Calculated properties

- KPrO2 (R-3m, #166): r²SCAN K/G 1.72, speed of longitudinal sound waves 5.24 km s⁻¹, shear wave velocity 3.00 km s⁻¹, mean sound speed 3.33 km s⁻¹, ΘD 378 K, minimum lattice thermal conductivity κ_min 0.91 W/(m K)
- MgGaAl (Pnma, #62): r²SCAN (remark: metallic, and in good metals electrons carry most of the heat) K/G 2.28, speed of longitudinal sound waves 5.40 km s⁻¹, shear wave velocity 2.84 km s⁻¹, mean sound speed 3.17 km s⁻¹, ΘD 359 K, minimum lattice thermal conductivity κ_min 0.89 W/(m K)